Within hybrid DFT (HSE06), ClO4Sb2Sc (P4/mmm, No. 123) is found to have a unit cell volume (8 atoms) of 116.6 Å³.
Hg2IP (P3m1, No. 156) was studied in PBE+D3(BJ), where its unit cell volume equals 127.4 Å³, its number of atoms in the cell equals 4 and its volume per atom equals 31.85 Å³.
Within AM05, B2 RuAl (Pm-3m) is found to have a unit cell volume of 26.30 Å³, a number of atoms in the cell of 2 and a volume per atom of 13.15 Å³.
GaLu3O9SiSr (P2_1/c, No. 14) was studied in DFT (r2SCAN), where its unit cell volume equals 809.4 Å³ and its number of formula units Z equals 4.
Ba2TiSnO6 (Fm-3m) was studied in hybrid DFT (HSE06), where its unit cell volume (40 atoms) equals 531.6 Å³.
Ca2La3Ge3 (P63/mcm) was studied in DFT-PBEsol, where its unit cell volume equals 450.6 Å³ and its number of atoms in the cell equals 16.
Within DFT (r2SCAN), Mn3Fe (Cmcm) is found to have a unit cell volume of 209.6 Å³ and a number of formula units Z of 4.
AlAs4B2Ga (P-42m, No. 111) was studied in DFT-PBEsol, where its unit cell volume equals 143.4 Å³ and its number of formula units Z equals 1.
Within PET-OMat-S (machine-learned potential), VFe2Ge (I4/mmm) is found to have a unit cell volume of 93.62 Å³, a number of formula units Z of 2 and a volume per atom of 11.70 Å³.
Within DFT-PBEsol, AlBa2Zn7 (P-4m2, No. 115) is found to have a unit cell volume of 212.7 Å³ and a number of atoms in the cell of 10.
Within MACE-MPA-0 (machine-learned potential), SnGeO4 (P21/c) is found to have a unit cell volume of 133.1 Å³ and a number of formula units Z of 2.
ordered Ga1.5Al0.5NP (P3m1, No. 156) was studied in PET-OMat-S (machine-learned potential), where its unit cell volume equals 126.2 Å³, its number of atoms in the cell equals 8 and its volume per atom equals 15.77 Å³.